First-principles data

| Formula | Symmetry | Functional | Direct-transition absorption onset at α = 1 × 10⁴ cm⁻¹ [eV] | Calculated onset energy in excess of the band gap Eg [eV] | Direct-transition absorption onset at α = 10 × 10⁴ cm⁻¹ [eV] | Direct optical absorption coefficient α at λ = 589 nm [per μm] | Ideal solar cell efficiency for a 0.5 μm thick absorber with direct absorption only [%] |
|---|---|---|---|---|---|---|---|
| AgPbBiF6 | P-31c, No. 163 | r2SCAN shifted to the HSE06 gap+SOC | 4.51 | 0.46 | 4.70 | 0.00 | 0.0 |